* VPd2Al (Fm-3m): AM05 (remark: not the ground state) total magnetization 1.75 μB per formula unit
* yavapaiite (KFe(SO4)2): r²SCAN+U total magnetization 0.00 μB per formula unit
* Pt4Ni (I4/m): LDA total magnetization 0.57 μB per formula unit
* Ba4OF6 (P42/nmc, No. 137): PBE0 total magnetization 0.00 μB per formula unit
* AgRu3 (Pm-3m, No. 221): PW91 (remark: another spin order may be lower) total magnetization 1.48 μB per formula unit
* Mn2TiO5 (P-1, No. 2): HSE06 total magnetization 0.00 μB per formula unit
* SmSF (P4/nmm, No. 129): r2SCAN (remark: 4f moments left out) total magnetization 0.00 μB per formula unit
* CuAlCr4Se8 (F-43m): r2SCAN total magnetization 12.00 μB per formula unit
* NaMn2ScO6 (Pmmn, No. 59): r2SCAN total magnetization 0.00 μB per formula unit
* SrGeP2 (I-4m2, No. 119): r2SCAN total magnetization 0.00 μB per formula unit
* Ca4Lu2Mn3Al9 (C2, No. 5): r2SCAN total magnetization 0.00 μB per formula unit
* RbVCl3 (P63/mmc, No. 194): mTASK (remark: not the ground state) total magnetization 3.0 μB per formula unit
* FeGe2F6 (P-1, No. 2): r²SCAN+rVV10 (remark: another spin order may be lower) total magnetization 4.00 μB per formula unit
* ZrCuSiAs (P4/nmm, No. 129): r2SCAN total magnetization 0.00 μB per formula unit
* IrPdO4 (Cmmm, No. 65): LDA+SOC total magnetization 0.00 μB per formula unit
* Fe6NO (R-3): vdW-DF-cx (remark: another spin order may be lower) total magnetization 11.80 μB per formula unit
* Mn2Fe2AlB4 (Immm, No. 71): r2SCAN total magnetization 0.00 μB per formula unit
* Co4Ni7PdH (P4/mmm, No. 123): r2SCAN total magnetization 12.25 μB per formula unit
* FeCoB2 (P21/c, No. 14): r2SCAN (remark: another spin order may be lower) total magnetization 1.03 μB per formula unit
* Hf7Nb(P2O7)8 (P1, No. 1): r2SCAN (remark: the magnetic order is undecided) total magnetization 1.00 μB per formula unit
* Sr2YbTl2H2 (I4/mmm): r2SCAN total magnetization 0.00 μB per formula unit
* Ba3Cu6Sn2Sb4 (I4/mmm, No. 139): r2SCAN total magnetization 0.00 μB per formula unit
* Y5Cu2Bi (I4/mcm, No. 140): r2SCAN total magnetization 0.00 μB per formula unit
* Sr2HfGeO6 (R-3, No. 148): r2SCAN total magnetization 0.00 μB per formula unit